Computed values

formula  space group  method  unit cell volume [Å³]  number of formula units Z
NbPSe  Immm  r²SCAN  211.2  4
NaSi  P3m1  vdW-DF-cx  105.6  2